DFT results

Calculations on Pt2YLaGe4 in #71 with DFT-r2SCAN yield a unit cell volume (Z = 4) of 640.6 Å³. With DFT-r2SCAN, we obtain for Ga4CuNi2Y in #166 a unit-cell volume (hexagonal axes) of 366.9 Å³ and a number of formula units Z of 3. With DFT-PBEsol, we obtain for Ir2Cu3Al3 in C2/m a unit cell volume of 208.3 Å³ and a number of atoms in the cell of 16. With SCAN, we obtain for ZnMg2P2 in #156 a conventional cell volume (5 atoms) of 90.80 Å³. With rev-vdW-DF2, we obtain for Hf2SiS6 in #162 a unit cell volume (Z = 1) of 191.3 Å³. Calculations on barium manganese arsenide in #139 with HSEsol yield a volume of the conventional unit cell (10 atoms) of 231.7 Å³ and a volume per atom of 23.17 Å³. With PET-OMAD-S (machine-learned potential), we obtain for NbScB4 in #191 a unit cell volume of 56.08 Å³ and a number of atoms in the cell of 6. With DFT-r2SCAN, we obtain for Ti6In2N7 in #194 a unit cell volume (Z = 2) of 344.7 Å³.